- RbK2PtO2 in Pnnm: DFT (r2SCAN) magnitude of the Pt spin magnetic moment with spin-orbit coupling 0.33 Bohr magnetons, magnitude of the O spin magnetic moment with spin-orbit coupling 0.17 Bohr magnetons, total spin moment M<sub>spin</sub> with spin–orbit coupling (SOC) 0.82 μB per formula unit
- Hg<sub>2</sub>PaCl<sub>5</sub> in I4/mmm: r2SCAN+rVV10 magnitude of the Pa spin magnetic moment with spin-orbit coupling 0.42 Bohr magnetons, total spin moment M<sub>spin</sub> with spin–orbit coupling (SOC) 0.45 μB per formula unit
- Na2TaVSe4 in P-6m2: DFT (r2SCAN) magnitude of the V spin magnetic moment with spin-orbit coupling 1.71 Bohr magnetons
- V2WI12 in C2/m: r2SCAN+U+rVV10 magnitude of the V spin magnetic moment with spin-orbit coupling 2.04 Bohr magnetons, magnitude of the W spin magnetic moment with spin-orbit coupling 1.54 Bohr magnetons, magnitude of the I spin magnetic moment with spin-orbit coupling 0.11 Bohr magnetons, total spin moment M<sub>spin</sub> with spin–orbit coupling (SOC) 4.73 μB per formula unit
- Ba3FeSb2O6 in C2/m: r2SCAN+U magnitude of the Fe spin magnetic moment with spin-orbit coupling 3.40 Bohr magnetons
- Li<sub>2</sub>PuAsN in I4/mcm: DFT (r2SCAN) magnitude of the Pu spin magnetic moment with spin-orbit coupling 3.55 Bohr magnetons
- Ca<sub>2</sub>MgIr<sub>2</sub> in Immm: DFT (r2SCAN) magnitude of the Ir spin magnetic moment with spin-orbit coupling 0.00 Bohr magnetons, total spin moment M<sub>spin</sub> with spin–orbit coupling (SOC) 0.00 μB per formula unit
- NiTi<sub>4</sub>Te<sub>8</sub> in C2/m: r2SCAN+rVV10 magnitude of the Ni spin magnetic moment with spin-orbit coupling 0.34 Bohr magnetons
- TiCr<sub>2</sub>Pt<sub>9</sub> in P4/mmm: DFT (r2SCAN) magnitude of the Cr spin magnetic moment with spin-orbit coupling 3.18 Bohr magnetons, total spin moment M<sub>spin</sub> with spin–orbit coupling (SOC) 6.08 μB per formula unit
- GdSbI<sub>6</sub> in C2: r2SCAN+rVV10 magnitude of the Gd spin magnetic moment with spin-orbit coupling 6.98 Bohr magnetons, total spin moment M<sub>spin</sub> with spin–orbit coupling (SOC) 6.97 μB per formula unit
- NaPaCl5 in C2/c: r2SCAN+rVV10 magnitude of the Pa spin magnetic moment with spin-orbit coupling 0.85 Bohr magnetons
- HgNpGe2O8 in C2/m: DFT (r2SCAN) magnitude of the Np spin magnetic moment with spin-orbit coupling 0.92 Bohr magnetons
- Lu2CuPo2O6(SO4)2 in P-1: r2SCAN+U magnitude of the Cu spin magnetic moment with spin-orbit coupling 0.70 Bohr magnetons, total spin moment M<sub>spin</sub> with spin–orbit coupling (SOC) 1.00 μB per formula unit
- Sc6HfZr2 in C2/m: DFT (r2SCAN) magnitude of the Sc spin magnetic moment with spin-orbit coupling 0.28 Bohr magnetons, total spin moment M<sub>spin</sub> with spin–orbit coupling (SOC) 2.87 μB per formula unit
- Hf<sub>4</sub>TiPd in P4/mmm: DFT (r2SCAN) magnitude of the Ti spin magnetic moment with spin-orbit coupling 1.20 Bohr magnetons
- Rb3Y2PaS6 in C2/m: r2SCAN+rVV10 magnitude of the Pa spin magnetic moment with spin-orbit coupling 0.94 Bohr magnetons
- AuSiF<sub>6</sub> in P-1: r2SCAN+rVV10 magnitude of the Au spin magnetic moment with spin-orbit coupling 0.59 Bohr magnetons, total spin moment M<sub>spin</sub> with spin–orbit coupling (SOC) 0.94 μB per formula unit
- Ni<sub>2</sub>Pt<sub>8</sub>Ga in C2/m: DFT (r2SCAN) magnitude of the Ni spin magnetic moment with spin-orbit coupling 1.01 Bohr magnetons, total spin moment M<sub>spin</sub> with spin–orbit coupling (SOC) 3.25 μB per formula unit
- ZnFeNpO<sub>6</sub> in P-31c: r2SCAN+U magnitude of the Fe spin magnetic moment with spin-orbit coupling 4.01 Bohr magnetons
- Ta<sub>2</sub>V<sub>4</sub>C<sub>3</sub>As<sub>3</sub> in C2/c: DFT (r2SCAN) magnitude of the V spin magnetic moment with spin-orbit coupling 0.51 Bohr magnetons
- V2PtN in P63/mmc: DFT (r2SCAN) magnitude of the V spin magnetic moment with spin-orbit coupling 0.35 Bohr magnetons
- CsBiMnCl6 in P312: r2SCAN+U+rVV10 magnitude of the Mn spin magnetic moment with spin-orbit coupling 4.50 Bohr magnetons, total spin moment M<sub>spin</sub> with spin–orbit coupling (SOC) 5.00 μB per formula unit
- Na<sub>2</sub>PuTe<sub>3</sub> in C2/m: r2SCAN+rVV10 magnitude of the Pu spin magnetic moment with spin-orbit coupling 4.30 Bohr magnetons, magnitude of the Te spin magnetic moment with spin-orbit coupling 0.12 Bohr magnetons
- TlCrP<sub>2</sub>Se<sub>7</sub> in C2: r2SCAN+rVV10 magnitude of the Cr spin magnetic moment with spin-orbit coupling 2.84 Bohr magnetons
- L12 Mn<sub>3</sub>Ir in Pm-3m: DFT (r2SCAN) magnitude of the Mn spin magnetic moment with spin-orbit coupling 3.67 Bohr magnetons, total spin moment M<sub>spin</sub> with spin–orbit coupling (SOC) 3.71 μB per formula unit
- LiCmCu<sub>2</sub>P<sub>2</sub> in P-3m1: DFT (r2SCAN) size of the spin moment μ<sub>S</sub> per curium atom with spin-orbit interaction included 6.57 Bohr magnetons, total spin moment M<sub>spin</sub> with spin–orbit coupling (SOC) 6.83 μB per formula unit
- RbPbMn<sub>2</sub>I<sub>8</sub> in P-3: r2SCAN+U+rVV10 magnitude of the Mn spin magnetic moment with spin-orbit coupling 4.44 Bohr magnetons, total spin moment M<sub>spin</sub> with spin–orbit coupling (SOC) 9.10 μB per formula unit
- K<sub>4</sub>PtAs<sub>2</sub> in R-3m: r2SCAN+rVV10 magnitude of the Pt spin magnetic moment with spin-orbit coupling 0.47 Bohr magnetons, magnitude of the As spin magnetic moment with spin-orbit coupling 0.18 Bohr magnetons
- K<sub>2</sub>NpHfO<sub>6</sub> in Fm-3m: r2SCAN+U magnitude of the Np spin magnetic moment with spin-orbit coupling 0.97 Bohr magnetons
- CaIrAsO<sub>6</sub> in P-31c: DFT (r2SCAN) magnitude of the Ir spin magnetic moment with spin-orbit coupling 0.76 Bohr magnetons
- Na<sub>5</sub>AmNbP<sub>4</sub> in Cc: DFT (r2SCAN) magnitude of the Am spin magnetic moment with spin-orbit coupling 6.14 Bohr magnetons, total spin moment M<sub>spin</sub> with spin–orbit coupling (SOC) 6.85 μB per formula unit
- TaCo<sub>3</sub>Ga<sub>2</sub> in P-3m1: DFT (r2SCAN) magnitude of the Ta spin magnetic moment with spin-orbit coupling 0.16 Bohr magnetons, magnitude of the Co spin magnetic moment with spin-orbit coupling 0.89 Bohr magnetons, total spin moment M<sub>spin</sub> with spin–orbit coupling (SOC) 2.06 μB per formula unit